Calculated properties

According to r2SCAN meta-GGA, MoGa12 (Im-3m, no. 229) has a bulk modulus K of 85 GPa. At the DFT (PBEsol) level, CaCo2Si2N (I4/mmm, no. 139) shows an elastic constant C33 of 333.6 GPa, an elastic constant C44 of 62.47 GPa, a Voigt-Reuss-Hill Poisson ratio ν_VRH of 0.332, a vL (polycrystal) of 7.043 km s⁻¹, an aggregate shear-wave velocity VS of 3.530 km s⁻¹ and a Debye temperature from elastic constants of 496.4 K. At the r2SCAN meta-GGA level, La3Cu2Zn9 (Immm) shows an imaginary part of the interband dielectric function at 0.5 eV of 99, an imaginary part of the interband dielectric function at 0.75 eV of 75, an imaginary part of the interband dielectric function at 1 eV of 50, an imaginary part of the interband dielectric function at 1.25 eV of 33, an imaginary part of the interband dielectric function at 1.5 eV of 28 and an imaginary part of the interband dielectric function at 2 eV of 20. At the HSE06 hybrid DFT level, AuSe2O5 (C2/c, no. 15) shows a calculated VBM–CBM gap of 1.86 eV. At the r2SCAN meta-GGA level, ordered BaCu3Ga0.5Al0.5 (R-3m, no. 166) shows an avg. Im ε_inter for λ from 800 to 2500 nm of 46. At the r2SCAN meta-GGA level, BaPtO3 (P63mc) shows an O quadrupolar coupling constant CQ (absolute value) of 8.14 MHz and a highest zero-field quadrupole resonance frequency of the O nuclei of 2.40 MHz. According to HSE06 hybrid DFT, ordered CdTe0.75Se0.25 (Pmm2, no. 25) has a calculated VBM–CBM gap of 1.39 eV. At the r2SCAN meta-GGA level, MoFe7 (P-6m2, no. 187) (remark: doubtful: it relaxed to a cell whose proportions differ from the given one's by over 8%; without LO-TO splitting) shows a highest Γ-point phonon frequency of 313 cm-1. According to r2SCAN meta-GGA, the (310) surface of Ti2In5 (P4/mbm) (ending in In over Ti) has a local magnetic moment of the topmost Ti atoms of 1.26 μ_B. According to r2SCAN+D3(BJ)-ATM, C10H10Br4N2Zn (P2_1/c, no. 14) has a calculated smallest direct gap of 2.004 eV. According to r2SCAN meta-GGA, Ba2MoO5 (Pna2_1, no. 33) has a square root of the a-axis mean-square displacement of Ba at 298 K of 0.102 Å, an rms displacement of Ba along the b axis at 298 K of 0.090 Å, an rms displacement of Ba along c at 298 K of 0.092 Å, a square root of the a-axis mean-square displacement of Mo at 298 K of 0.082 Å, an rms displacement of Mo along the b axis at 298 K of 0.070 Å and an rms displacement of Mo along c at 298 K of 0.071 Å. At the r2SCAN meta-GGA level, ordered Mg0.2Zn0.8 (Cmcm, no. 63) shows an elastic stiffness constant C44 of 17.2 GPa, an elastic stiffness constant C55 of 18.7 GPa and an elastic stiffness constant C66 of 35.0 GPa.